Computed values

Bi2MnO4 [P42/mbc] | r2SCAN+rVV10 | cell volume V (28 atoms): 457.2 Å³
ZnAl3GeN5 [Cm, no. 8] | BEEF-vdW | cell volume V (80 atoms): 890.4 Å³ | volume per atom: 11.13 Å³
Al8P4As3Sb [P3m1, no. 156] | HISS+SOC | cell volume V: 354.6 Å³ | number of formula units Z: 1
Ruddlesden-Popper strontium orthostannate [I4/mmm, no. 139] | PET-MAD-S 1.6 (machine-learned potential) | cell volume V (14 atoms): 208.1 Å³
Li2CdGeBr6 [R3, no. 146] | PBEsol | cell volume V (hexagonal axes, Z = 3): 759.5 Å³ | volume per atom: 25.32 Å³
BaTiWO6 [P312, no. 149] | HSE06 | cell volume V (Z = 1): 133.2 Å³
CaIr2Ge2 [I4/mmm, no. 139] | r2SCAN | cell volume V (10 atoms): 179.2 Å³ | volume per atom: 17.92 Å³
YCuSi [P-6m2] | AM05 | cell volume V: 53.68 Å³ | number of atoms in the cell: 3 | volume per atom: 17.89 Å³
CoNiGeSi [Pmm2, no. 25] | PBEsol | cell volume V: 47.41 Å³ | number of formula units Z: 1
KMnSi2O6 [C2/c] | PBE+U | cell volume V: 481.2 Å³ | number of formula units Z: 4 | volume per atom: 12.03 Å³
TaNbAl6 [Cmmm, no. 65] | PBEsol | cell volume V: 749.6 Å³ | number of atoms in the cell: 48 | volume per atom: 15.62 Å³
FeNiB2 [Pmc2_1, no. 26] | PET-OMat-S (machine-learned potential) | cell volume V: 63.37 Å³ | number of atoms in the cell: 8
CrVBi2 [P-3m1, no. 164] | PBEsol | cell volume V: 87.00 Å³ | number of atoms in the cell: 4
In2PSb [P3m1] | PET-MAD-S 1.6 (machine-learned potential) | cell volume V: 481.8 Å³ | number of formula units Z: 4 | volume per atom: 30.11 Å³
GeTiO3 [R-3, no. 148] | rev-vdW-DF2 | cell volume V (hexagonal axes, Z = 6): 427.4 Å³
ZrV2H4 [I41/a] | optB86b-vdW | cell volume V: 231.1 Å³ | number of atoms in the cell: 28 | volume per atom: 8.255 Å³
Cu2O (cuprous oxide) [Pn-3m, no. 224] | PET-OMat-S (machine-learned potential) | cell volume V: 78.56 Å³ | number of formula units Z: 2
KInSe2 [C2/c, no. 15] | r2SCAN+rVV10 | cell volume V (64 atoms): 2000 Å³ | volume per atom: 31.25 Å³
CoIrPt2Si2 [P-4m2, no. 115] | r2SCAN | cell volume V (Z = 1): 82.42 Å³ | volume per atom: 13.74 Å³
Heusler Ni2ZrGa [Fm-3m] | r2SCAN | cell volume V: 222.9 Å³ | number of formula units Z: 4
BeTe (beryllium telluride) [F-43m, no. 216] | MS1 | cell volume V: 180.4 Å³ | number of atoms in the cell: 8 | volume per atom: 22.55 Å³
AgAlSiTe2Se2 [C2] | PBEsol | cell volume V (Z = 2): 375.1 Å³ | volume per atom: 26.79 Å³
Ga2InNAs2 [P3m1, no. 156] | vdW-DF2 | cell volume V (Z = 2): 281.3 Å³
Mn2TiRuO6 [R3, no. 146] | HSE06 | cell volume V (hexagonal axes, 30 atoms): 327.0 Å³